Calculated properties

When ordered Mg0.6Zn0.4Se [I-4m2] is calculated with r2SCAN+D3(BJ), the electron band mass is 0.18 m_e. When ZnMg3SeTe2S [Pm] is calculated with PBEsol, the electron band mass is 0.17 m_e. We ran r2SCAN on InAl5N4As2 [R3] and found that its electron band mass is 0.24 m_e. When Hg8S6TeSe [Pm] is calculated with HISS+SOC, the electron band mass is 0.06 m_e. We ran r2SCAN+U+rVV10 on Cs2RbMn2Cl7 [I4/mmm] and found that its electron band mass is 1.90 m_e. We ran PBEsol on SrGeF6 [R-3] and found that its electron band mass is 0.68 m_e. When Li6CrBr8 [I4/mmm] is calculated with r2SCAN+U, the electron band mass is 2.70 m_e. When Rb3K3CrCl8 [C2/m] is calculated with r2SCAN+U+rVV10, the electron band mass is 9.80 m_e. We ran PBEsol on AgScTeS [I212121] and found that its electron band mass is 0.66 m_e. We ran rev-vdW-DF2 on Zr2TiS3H3Cl3 [Cm] and found that its electron band mass is 1.56 m_e. When TlCrMo2O8 [Pnma] is calculated with r2SCAN+U, the electron band mass is 9.20 m_e. When PbZn5S4Te2 [Cm] is calculated with r2SCAN, the electron band mass is 0.39 m_e. We ran r2SCAN on LiAlZr2O6 [Pmm2] and found that its electron band mass is 0.57 m_e. We ran r2SCAN on Ba2CuAs [Fm-3m] and found that its electron band mass is 0.17 m_e. When Cs5TcO4Cl2 [Amm2] is calculated with r2SCAN+rVV10, the electron band mass is 3.30 m_e. We ran r2SCAN on CdSiAsP [Cc] and found that its electron band mass is 0.37 m_e. When C28H24N2O4S4 [P-1] is calculated with r2SCAN+rVV10, the electron band mass is 2.14 m_e. We ran r2SCAN on CsRbLi2SiO4 [P-1] and found that its electron band mass is 0.47 m_e. We ran r2SCAN+rVV10 on Tl2SrPb2Se4 [C2/m] and found that its electron band mass is 0.38 m_e. When Rb2MgNiH6 [P-3m1] is calculated with r2SCAN, the electron band mass is 2.40 m_e. We ran LAK on NaAlTe2 [P-3m1] and found that its electron band mass is 0.34 m_e. When Co2ScSnO6 [R3] is calculated with r2SCAN+U, the electron band mass is 2.80 m_e. We ran r2SCAN+U+rVV10 on GaVBr4 [C2/m] and found that its electron band mass is 1.80 m_e. We ran PBEsol on Cs2CaSe2 [Ibam] and found that its electron band mass is 0.30 m_e.